Simulation summary

According to r2SCAN+rVV10, BaCdSbF (P4/nmm) has a square root of the c-axis mean-square displacement (MSD) of F at 298 K of 0.125 angstrom and a F RMS displacement ⊥ c at 298 K of 0.116 angstrom.
According to r2SCAN+rVV10, the GaAs (110) (F-43m)/KErS2 (10-14) (R-3m) interface has a work of interfacial separation of 0.53 J m-2, a shortest interatomic distance across the interface of 2.43 angstrom and a dipole potential step across the interface of 1.29 eV.
According to DFT (r2SCAN), BaCu4As2 (Cmmm) has a magnitude of C_Q(As) of 39.6 MHz and a highest As NQR frequency of 21.5 MHz.
According to r2SCAN+rVV10, AuNb2Te4 (C2/m) has a volume-normalized absorption cross section of a small nanosphere in water (400–700 nm) of 11 μm²/μm³ and a volume-normalized absorption cross section of a small nanosphere in water (700–1350 nm) of 5.6 μm²/μm³.
According to DFT (LDA), KLiWO4 (I-4) (remark: doubtful: it relaxed to a cell whose proportions differ from the given one's by over 8%) has an average volume per atom of 15.0 A^3/atom.
At the DFT (r2SCAN) level, the (110) surface of SrCaSi (F-43m) (5.2 Å thick film) shows a CBM depth below vacuum of 2.34 eV.
At the r2SCAN+rVV10 level, the (010) surface of SnGeSe2 (Pmc21) (ending in Sn over 2 Se, from the bulk band edges) shows a surface ionization potential of 4.59 eV.
According to r2SCAN+rVV10, I-43d Sc4C3(110) on F-43m BeSe(110) has a shortest interatomic distance across the interface of 1.84 angstrom.
At the DFT (r2SCAN) level, Ca2AuSn (P4/mmm) shows an intraband plasma frequency of 5.71 eV, a root-mean-square Fermi velocity of 8.71 ×10⁵ m/s, a product of resistivity and mean free path of 14.4 ×10⁻¹⁶ Ω m², a minimum unscreened plasma frequency of 3.47 eV, a highest plasma frequency ω_p in any direction of 6.55 eV and a best-axis ρλ of 10.9 ×10⁻¹⁶ Ω m².
At the DFT (r2SCAN) level, WRh5Pt6 (Immm) shows a reflectance at 450 nm of 72 %, a reflectance at 550 nm of 74 %, a reflectance at 633 nm of 74 % and a reflectance at 650 nm of 75 %.
At the GW (G0W0 from r2SCAN) level, Li4ZrO3(O2) (C2/m) (start: r²SCAN) shows a calculated electronic band gap of 6.06 eV.
According to DFT (r2SCAN), CaCrOsP2 (I-4m2) has a heat of formation of -0.77 eV per atom.